Simulation summary

At the r²SCAN+rVV10 level, hexagonal AuGeLa3Se7 in #173 (600 K) shows a lattice thermal conductivity within one 100 nm grain (a) of 0.60 W/(m K), a lattice thermal conductivity within one 100 nm grain (b) of 0.60 W/(m K) and a lattice thermal conductivity within one 100 nm grain (c) of 0.85 W/(m K).
At the r²SCAN+U level, SrNi2TeO6 in R3 (at 300 K) shows a lattice thermal conductivity within one 100 nm grain (a) of 2.9 W/(m K), a lattice thermal conductivity within one 100 nm grain (b) of 2.9 W/(m K) and a lattice thermal conductivity within one 100 nm grain (c) of 2.8 W/(m K).
According to r2SCAN, post-perovskite CaO3Ru (600 K) has a lattice thermal conductivity within one 100 nm grain (a) of 10 W/(m K), a lattice thermal conductivity within one 100 nm grain (b) of 3.1 W/(m K) and a lattice thermal conductivity within one 100 nm grain (c) of 5.9 W/(m K).
According to r2SCAN, monoclinic S2TeZn3 in #9 (300 K) has a lattice thermal conductivity within one 100 nm grain (a) of 5.2 W/(m K), a lattice thermal conductivity within one 100 nm grain (b) of 4.4 W/(m K) and a lattice thermal conductivity within one 100 nm grain (c) of 5.0 W/(m K).
According to r2SCAN, PbSb2O6-type CaSb2O6 in P-31m (at 600 K) has a lattice thermal conductivity within one 100 nm grain (a) of 6.0 W/(m K), a lattice thermal conductivity within one 100 nm grain (b) of 6.0 W/(m K) and a lattice thermal conductivity within one 100 nm grain (c) of 2.2 W/(m K).
According to r²SCAN+rVV10, TeSe3O in P1 (at 300 K) has a lattice thermal conductivity within one 100 nm grain (a) of 0.55 W/(m K), a lattice thermal conductivity within one 100 nm grain (b) of 0.58 W/(m K) and a lattice thermal conductivity within one 100 nm grain (c) of 0.45 W/(m K).
According to r2SCAN, orthorhombic PdTiO4 (palladium titanium oxide) in #65 (600 K) has a lattice thermal conductivity within one 100 nm grain (a) of 4.9 W/(m K), a lattice thermal conductivity within one 100 nm grain (b) of 4.8 W/(m K) and a lattice thermal conductivity within one 100 nm grain (c) of 10 W/(m K).
At the r2SCAN level, triclinic KO8PrS2 in #2 (600 K) shows a lattice thermal conductivity within one 100 nm grain (a) of 0.87 W/(m K), a lattice thermal conductivity within one 100 nm grain (b) of 0.86 W/(m K) and a lattice thermal conductivity within one 100 nm grain (c) of 0.75 W/(m K).
According to r2SCAN, monoclinic LaAuO3 (lanthanum gold oxide) in #11 (600 K) has a lattice thermal conductivity within one 100 nm grain (a) of 2.5 W/(m K), a lattice thermal conductivity within one 100 nm grain (b) of 4.9 W/(m K) and a lattice thermal conductivity within one 100 nm grain (c) of 3.5 W/(m K).
According to r2SCAN, triclinic AsO3Sr in #1 (300 K) has a lattice thermal conductivity within one 100 nm grain (a) of 0.91 W/(m K), a lattice thermal conductivity within one 100 nm grain (b) of 0.90 W/(m K) and a lattice thermal conductivity within one 100 nm grain (c) of 1.3 W/(m K).
According to r²SCAN+U, NiPtIrO6 in P-31c (at 600 K) has a lattice thermal conductivity within one 100 nm grain (a) of 5.9 W/(m K), a lattice thermal conductivity within one 100 nm grain (b) of 5.9 W/(m K) and a lattice thermal conductivity within one 100 nm grain (c) of 3.2 W/(m K).
According to r²SCAN+U, trigonal GeMnO6Pt in #163 (300 K) has a lattice thermal conductivity within one 100 nm grain (a) of 9.8 W/(m K), a lattice thermal conductivity within one 100 nm grain (b) of 9.8 W/(m K) and a lattice thermal conductivity within one 100 nm grain (c) of 7.9 W/(m K).